Fe<sub>3</sub>NiAs<sub>4</sub> [Pm, monoclinic] by r²SCAN → volume 14.0 Å³/atom
LuFe<sub>4</sub>Ge<sub>2</sub> [Pnnm, orthorhombic] by r²SCAN → average Bader charge of Lu 1.64 e, average Bader charge of Fe 0.03 e, average Bader charge of Ge -0.87 e
Ba2PdHfO6 [Fm-3m] by r²SCAN → electron occupation of the 5p subshell per barium atom 5.9, centroid of the occupied Ba 5p PDOS (E<sub>VBM</sub> = 0) -10.39 eV, electron occupation of the 4d subshell per palladium atom 7.8, centroid of the occupied Pd 4d PDOS (E<sub>VBM</sub> = 0) -3.75 eV, electron occupation of the 5d subshell per hafnium atom 1.9, centroid of the occupied Hf 5d PDOS (E<sub>VBM</sub> = 0) -3.15 eV
orthorhombic Mo<sub>2</sub>C(010)/tetragonal Cu<sub>2</sub>ZnGeSe<sub>4</sub>(101) stack by r2SCAN+rVV10 → shortest distance across the interface 2.45 Å, interface dipole -0.58 eV
Rb<sub>4</sub>TlF<sub>5</sub> [I4, tetragonal] by HISS → computed band gap 6.22 eV
V<sub>16</sub>Fe<sub>32</sub>Al<sub>15</sub>Si [Im-3m, cubic], double counting: fixed, bands: r2scan, kelvin: 600 by r2SCAN+DMFT at 600 K with a fixed double counting, paramagnetic → paramagnetic DMFT band gap 0.0 eV
monoclinic ZrSe<sub>3</sub>(101)/trigonal Si<sub>3</sub>N<sub>4</sub>(10-10) stack, fit 2 by r2SCAN+rVV10 → ideal work of separation 0.768 J/m², shortest distance across the interface 2.13 Å, interface dipole -0.193 eV
NaLiCuPS<sub>4</sub> [I-4, tetragonal] by GGA-PBEsol → ε<sub>s</sub> 9.1
In<sub>5</sub>AlP<sub>4</sub>As<sub>2</sub> [P3m1, trigonal], ε<sub>biax</sub> = +2.4% in the (0001) plane by PET-MAD-S 1.6 (machine-learned potential) → volume 26.6 Å³/atom
keatite (SiO2) [P43212], Cr on Si's site by the study of a defect (r2SCAN, along one configuration coordinate) → FWHM of the defect emission band at 300 K 0.90 eV, total Huang-Rhys (HR) factor of the defect centre 17.0
PbLuCuSe<sub>2</sub>S [Pnma, orthorhombic] by HSE → computed E<sub>g</sub>^dir 2.20 eV, computed band-gap energy (incl. SOC) 1.55 eV, calculated density 7.64 g/cc, E<sub>compound</sub> − E<sub>competing</sub> phases 25 meV atom⁻¹
K<sub>3</sub>Cu<sub>2</sub>PdF<sub>9</sub> [P4/mmm, tetragonal] by r2SCAN+U → energy above the ground-state hull 21 meV atom⁻¹, calculated density 4.15 g/cc